Within r²SCAN+U+rVV10, Cl5MoORb2 (No. 107) is found to have an enthalpy of formation of -1.8 eV/atom.
The (100) surface of LaPd6Te2 (I4mm) (6.2 Å film) was studied in hybrid DFT (HSE06), where its computed energy band gap equals 0.0 eV.
Within r²SCAN shifted to the HSE06 gap, F12Rb2RuZn3 (No. 166) is found to have a n_⊥c (λ = 589 nm) of 1.52 and a n_c(589 nm) of 1.53.
Within r²SCAN+rVV10, Br8Cs3In3Pb (No. 166) is found to have a hole eff. mass (ab plane) of 2.0 m0 and a c-axis hole effective mass of 3.5 m0.
Within DFT (PBEsol), W at the Mo position in Mo2NiRu3 (No. 187) (x_W = 25%) is found to have a N(E) within ~0.4 eV of E_F of 1.175 states/eV per atom.
Within r²SCAN+rVV10, Fd-3m MgRh2O4(110) on P-4m2 InGaAs2(100) [zincblende (110)] is found to have a W_sep of 2.06 J m-2, a shortest interatomic distance across the interface of 1.93 angstrom and a dipole-induced potential shift at the interface of -0.03 eV.
Within r²SCAN+D3(BJ)-ATM, BaZrO3 (I4/mcm) (+3% shear strain between [110] and [001]) is found to have an energy difference ΔE with respect to the unstrained lattice of 3.668 meV/atom and a σ_shear of 2.694 GPa.
CaAgF3 (Cmmm) was studied in r²SCAN shifted to the HSE06 gap, where its lowest photon energy with direct absorption coefficient α_dir ≥ 1 μm⁻¹ equals 5.39 eV, its computed E_onset − E_g equals 1.80 eV, its lowest photon energy with direct absorption coefficient α_dir ≥ 10 μm⁻¹ equals 6.55 eV, its α_direct at λ = 589 nm equals 0.00 per μm and its maximum theoretical PV efficiency for a 0.5-micrometer-thick absorber (direct absorption only) equals 0.0 %.